Simulation summary

At the r2SCAN+rVV10 level, tetragonal HfRa₂Se₂S₂ (I4/mmm, No. 139) shows a cell volume V (14 atoms) of 415.8 Å³ and a volume per atom of 29.70 Å³.